{"compound": "Zn2Ti2O5", "space_group": "Pmn2_1, #31", "method": "r2SCAN+U", "volume of the unit cell [Å³]": 202.1, "number of formula units Z": 2}
{"compound": "PbCu16Si7Se16S8", "space_group": "Pm, #6", "method": "r2SCANh", "volume of the unit cell [Å³]": 957.1, "number of formula units Z": 1}
{"compound": "RbCuO", "space_group": "Cmcm, #63", "method": "HSE06", "cell volume V (12 atoms) [Å³]": 291.7, "volume per atom [Å³]": 24.31}
{"compound": "Ag2ZnSnS4", "space_group": "I-42m, #121", "method": "B3PW91", "unit cell volume (16 atoms) [Å³]": 373.5}
{"compound": "LuScC3N6", "space_group": "R3, #146", "method": "HSE06", "unit-cell volume (hexagonal axes) [Å³]": 479.1, "number of formula units Z": 3}
{"compound": "LiNbF3", "space_group": "P6_3/mmc, #194", "method": "PET-OMat-S (machine-learned potential)", "unit cell volume (10 atoms) [Å³]": 188.2}
{"compound": "ZrPd7", "space_group": "Fm-3m, #225", "method": "r2SCAN", "cell volume V [Å³]": 495.0, "number of atoms in the cell": 32}
{"compound": "NbW2ReS8", "space_group": "Pmm2, #25", "method": "rev-vdW-DF2", "volume of the unit cell [Å³]": 217.1, "number of formula units Z": 1}